Computed values

hexagonal Y$_{5}$Ru$_{3}$ (space group P6$_{3}$/mcm), (0001) face / RPBE (remark: on (0001), next to Ru and Y) / RPBE dissociative adsorption energy of CH$_{4}$ (adjacent fragments) -0.27 eV